Computed values

- orthorhombic Li<sub>6</sub>MgTe<sub>4</sub> (space group Cmcm), gap: HSE06, wavelength: 589, thickness: 500: r2SCAN+rVV10 with independent particles and HSE06's gap, at 589 nm n at 589 nm (for ħω < direct E<sub>g</sub>) 2.31, birefringence Δn at 589 nm for a photon energy below the direct gap 0.030
- Ba3In2Al2 (space group C2/m): r²SCAN ε<sub>2</sub>^inter(0.5 eV) 29, ε<sub>2</sub>^inter(0.75 eV) 25, ε<sub>2</sub>^inter(1 eV) 21, ε<sub>2</sub>^inter(1.25 eV) 19, ε<sub>2</sub>^inter(1.5 eV) 18, ε<sub>2</sub>^inter(2 eV) 12
- rhombohedral Hg<sub>2</sub>Zn<sub>5</sub>Se<sub>2</sub>Te<sub>5</sub> (space group R3m): HSE calculated energy band gap 0.44 eV
- monoclinic CaAgAl<sub>4</sub> (space group C2/m): r²SCAN real part of the dielectric function at 633 nm -11, ε″(633 nm) 31
- orthorhombic V<sub>4</sub>O<sub>9</sub> (space group Pnma): r2SCAN+U calculated band gap of the insulating spin channel 3.14 eV
- ZrSiO4 (space group I41/amd), neutral Si vacancy, Si-rich: r²SCAN variation of the total magnetic moment 0.0 μ_B
- trigonal VSnS<sub>2</sub>Te<sub>2</sub> (space group P3m1): rVV10 (remark: without LO-TO splitting) highest optical phonon frequency at Γ 318 cm^-1
- monoclinic C<sub>10</sub>H<sub>13</sub>ClO<sub>2</sub> (space group P2<sub>1</sub>): r2SCAN+rVV10 elastic tensor component C<sub>11</sub> 14.7 GPa, elastic tensor component C<sub>12</sub> 11.7 GPa, elastic tensor component C<sub>13</sub> 9.2 GPa, elastic tensor component C<sub>22</sub> 15.5 GPa, elastic tensor component C<sub>23</sub> 9.4 GPa, elastic tensor component C<sub>33</sub> 19.6 GPa
- Ca2YSnN (space group P4/mmm): r²SCAN electric field gradient (EFG) V<sub>zz</sub> at calcium nuclei -7.28 ×10²¹ V/m², η<sub>Q</sub>(Ca) 0.04, absolute value of the nuclear quadrupole coupling constant of calcium 7.18 MHz, highest-frequency Ca NQR line 1.54 MHz, electric field gradient (EFG) V<sub>zz</sub> at yttrium nuclei -20.3 ×10²¹ V/m², η<sub>Q</sub>(Y) 0.00
- triclinic NaBi<sub>3</sub>O<sub>2</sub>(AsO<sub>4</sub>)<sub>2</sub> (space group P1): r2SCAN shifted to the HSE06 gap+SOC index of refraction at 589 nm along a principal axis tilted 57° from b 2.08, refractive index n<sub>c</sub> at 589 nm 2.13, n(589 nm) at 32° from the a axis 2.18
- triclinic Zr<sub>6</sub>Pd<sub>5</sub>Cu (space group P-1): r²SCAN ΔH<sub>f</sub> -0.53 eV/atom
- CsGdP4O12 (space group P21/c): r²SCAN magnetization M 0.39 μB/atom
- cubic NbPd<sub>7</sub> (space group Fm-3m), P = 3 GPa: GGA-PBEsol cell volume per atom 14.6 Å³/atom
- orthorhombic AmBrCl (space group Pnma): r2SCAN+rVV10 E above hull 0.0 meV per atom, cohesive energy per atom 4.18 eV/atom, theoretical density 7.63 g/cm³, formation energy E<sub>f</sub> calculated with spin–orbit coupling (SOC) -2.296 eV/atom
- cubic Cu<sub>3</sub>SiH (space group Pm-3m), spin-orbit: if heavy: r2SCAN with the coupling to phonons r2SCAN electronic specific heat coefficient γ, including any spin-orbit correction 3.98 mJ/(mol K²)
- Hf2PdSi2 (space group Immm), at 4.5 GPa: GGA-PBEsol lowest zone-centre optic mode frequency (negative when imaginary) 120.8 cm^-1